Calculated properties

Q: What does r2SCAN+rVV10 give for NaCuMnSe2 (P3m1)?
A: The unit cell volume is 101.5 Å³ and the number of atoms in the cell is 5.

Q: What does r2SCAN give for V₂TiBi₆O₁₆ (C2)?
A: The unit cell volume (Z = 2) is 727.0 Å³.

Q: What does PBEsol give for Ru5Al3 (P-6m2)?
A: The conventional cell volume is 111.6 Å³, the number of formula units Z is 1 and the volume per atom is 13.95 Å³.

Task: estimate the PET-OMat-S (machine-learned potential) result for CoLa₂Ba (R3̄m).
Answer: cell volume (hexagonal axes) 451.0 Å³, number of atoms in the cell 12 and volume per atom 37.59 Å³

Task: estimate the PBEsol result for Sn₂Pt₂Ba (I4/mmm).
Answer: cell volume 246.4 Å³ and number of formula units Z 2

Task: estimate the SevenNet-l3i5 (machine-learned potential) result for BaSbO₃ (R3̄).
Answer: unit cell volume (hexagonal axes, Z = 6) 473.1 Å³

Task: estimate the r2SCAN result for AlNiY₃S₇ (P6₃).
Answer: conventional cell volume 488.4 Å³, number of formula units Z 2 and volume per atom 20.35 Å³

Task: estimate the r2SCAN+rVV10 result for In₂MgPbI₆ (R3).
Answer: conventional cell volume (hexagonal axes) 1224 Å³ and number of formula units Z 3